wurtzite InN: calculated and measured properties

### Debye temperature
| source | value | notes |
|---|---|---|
| LDA | 380.2 K | calculated |
| BEEF-vdW | 372 K | calculated |
| PET-OMAD-S+D3(BJ) (machine-learned potential) | 354.3 K | calculated |
| PBE | 372.3 K | calculated |
| PBE+D3 | 369 K | calculated |
| HSEsol | 400 K | calculated |
| rVV10 | 368 K | calculated |
| PBEsol | 374 K | calculated |
| r2SCAN | 383.8 K | calculated |
| PBE0 | 400 K | calculated |
| PET-OMat-S+D3(BJ) (machine-learned potential) | 387.8 K | calculated |
| vdW-DF2 | 367 K | calculated |
| HSE06 | 399 K | calculated |
| LAK | 405 K | calculated |
| experiment | 660 K | wurtzite, calorimetric, calorimetry |
| experiment | 674 K | 300 K |

### Thermal expansion at 300 K
| source | value | notes |
|---|---|---|
| PBEsol | 3.817 10⁻⁶/K | calculated |
| r2SCAN | 3.9 10⁻⁶/K | calculated |
| PET-OMAD-S (machine-learned potential) | 5.154 10⁻⁶/K | calculated |
| experiment | 3.8 10⁻⁶/K | wurtzite, 298 K |

### Heat capacity at 300 K
| source | value | notes |
|---|---|---|
| PBEsol | 39.32 J/(K mol InN) | calculated |
| PET-OMAD-S (machine-learned potential) | 39.54 J/(K mol InN) | calculated |
| r2SCAN | 39.04 J/(K mol InN) | calculated |
| experiment | 41.2 J/(mol K) | heat capacity, wurtzite, 300 K |